First-principles data

When a Zr4Ag3(100) slab (space group I4/mmm, No. 139) (film 8.4 angstroms in thickness) is calculated with GGA-PBEsol, the density of states within about 0.2 eV of the Fermi level is 1.062 states/eV per atom.
We ran r²SCAN on TiNb3C2As2 (space group P3m1) and found that its colour CIELAB (L*) is 77, its colour CIELAB (a*) is 2, its colour CIELAB (b*) is 3 and its colour CIELAB (C*) is 4.
When CaIr3Ga2 (space group P6/mmm, No. 191) is calculated with r²SCAN, the width of hyperbolic range is 0.00 eV and the mean interband ε2 from 800 to 2500 nm is 42.
When Y2W2O9 (space group Pbcn, No. 60) is calculated with r²SCAN, the formation energy is -3.0 eV per atom.
We ran r²SCAN + spin-orbit coupling on electrons in Cu2BeGeS4 (space group I-42m) (remark: The undoped crystal's own electrons and holes change the coefficient by 10 μV/K or more up to 10¹⁸ per cm³ at 600 K and up to 10¹⁹ at 900 K, and the second set's often at heavier doping and lower temperature too. Those values hang on the gap, and on giving electrons and holes the same relaxation time. r2SCAN usually makes a gap too narrow. HSE06 gives these bands a gap of 1.53 eV) and found that its Seebeck coefficient at 900 K (doping 1e+18 per cm³) is -224 μV/K, its Seebeck coefficient at 900 K (doping 1e+19 per cm³) is -403 μV/K, its Seebeck coefficient at 900 K (doping 1e+20 per cm³) is -251 μV/K and its Seebeck coefficient at 900 K (doping 1e+21 per cm³) is -102 μV/K.
When TiMnSi2 (space group Pbam, No. 55) is calculated with r²SCAN, the log moment slope with log volume is 3.08 and the hydrostatic bulk modulus is 155 GPa.
When BaCaPH (space group P6_3mc, No. 186) is calculated with r²SCAN, the lowest optical phonon at the zone centre (negative if imaginary) is 60.52 cm⁻¹, the mean electronic relative permittivity is 5.457, the long-wavelength refractive index (mean over directions) is 2.336 and the birefringence (extraordinary less ordinary index) is 0.050.
When Tl3La2NdSe6 (space group C2/m, No. 12) is calculated with r²SCAN+rVV10 (remark: 4f levels left out), the energy above hull is 0.0 meV/atom, the density is 6.68 g/cm³ and the formation energy with spin-orbit coupling is -1.592 eV/atom.